Computed values

compound & space group & system & theory & result \\
\hline
In2SiTe & I-42d & - & HSE06+D3 & calculated VBM–CBM gap 1.27 eV \\
rhombohedral GaCo4Ge3 & R3, No. 146 & - & DFT (r2SCAN) & magnetization μ_0M (r2SCAN) 0.36 T \\
tetragonal FePrGe3 & I4mm, No. 107 & - & DFT (r2SCAN) & number of 4p electrons per germanium atom in filled states 2.7; occupied Ge 4p band center relative to the Fermi level -3.22 eV \\
monoclinic PuAgSr2O6 & C2/m, No. 12 & - & DFT (r2SCAN) & n-type DOS effective mass 4.7 m_e; 300 K effective density of conduction-band states N_C 2.6e+20 cm^-3; energy offset of the next same-spin conduction band 0.03 eV; m_h* 5.2 m_e; hole DOS mass m_dh 7.7 m_e; effective density of states in the valence band at 300 K 5.4e+20 cm^-3 \\
Ag2Au3F6 & R-3c & - & DFT (r2SCAN) & unscreened Drude plasma frequency ħω_p 2.53 eV; lowest of the three principal unscreened plasma energies 1.73 eV; energy of the lowest-lying plasmon 1.26 eV; width of the transparency window above the plasmon 0.73 eV; solar absorptance of an opaque sample 74 %; light transmittance τ_v of a 10 nm layer 84 % \\
monoclinic GaAlIn4N6 & Pm, No. 6 & +1% [100] uniaxial strain & DFT (PBEsol) & min. optical phonon freq. at Γ (imag. as negative) 75.93 1/cm \\
trigonal Fe4SrBaO8 & P-31m, No. 162 & neutral O vacancy, 2c site (1/3, 2/3, 0), O-rich conditions & r2SCAN+U & change in total magnetic moment 0.0 μB \\
orthorhombic K2SiAs2 & Ibam, No. 72 & - & hybrid DFT (HSE06) & calculated smallest direct gap 2.08 eV \\
Sr2BiScO6 & P21/c & - & DFT (r2SCAN) & B_0 141 GPa \\
tetragonal CrHfGe & I4/mmm, No. 139 & - & DFT (r2SCAN) & number of 5d electrons per hafnium atom in filled states 3.1; occupied Hf 5d band center relative to the Fermi level -2.37 eV; number of 3d electrons per chromium atom in filled states 5.0; occupied Cr 3d band center relative to the Fermi level -2.34 eV; number of 4s electrons per germanium atom in filled states 1.3; occupied Ge 4s band center relative to the Fermi level -9.58 eV \\
CsYAuTe3 & Cmcm & - & r2SCAN+rVV10 & electric field gradient V_zz at Cs 5.35 ×10²¹ V/m²; asymmetry parameter η of the Cs EFG tensor 0.49; abs(C_Q) for Cs 0.443 MHz; Cs NQR frequency ν_NQR (highest line) 0.093 MHz; electric field gradient V_zz at Y -3.49 ×10²¹ V/m²; asymmetry parameter η of the Y EFG tensor 0.81 \\
monoclinic Pd2Eu5 & C2/c, No. 15 & - & DFT (r2SCAN) & B_0 29 GPa \\
orthorhombic Sn2AgNi2Pd & Cmmm, No. 65 & - & BEEF-vdW & density of states N(E) averaged over approximately E_F ± 0.2 eV 0.545 states/eV per atom \\
rock-salt NdS (100) on X1-La2SiO5 (010) & - & - & r2SCAN+rVV10 & shortest interfacial contact distance 2.30 Å; interface dipole potential 0.29 eV \\
ω-Zr & P6/mmm, No. 191 & - & MS2 & density of states N(E) averaged over approximately E_F ± 0.2 eV 0.935 states/eV per atom; average Fermi velocity 3.301 10⁵ m/s \\
KYS2 & P63/mmc & - & DFT (r2SCAN) & single-crystal elastic constant C13 23.42 GPa; single-crystal elastic constant C33 81.08 GPa; single-crystal elastic constant C44 25.99 GPa; Poisson's ratio ν_H in the Hill approximation 0.237; longitudinal wave velocity of the polycrystalline aggregate 5.307 km s⁻¹; polycrystalline shear wave velocity 3.114 km s⁻¹ \\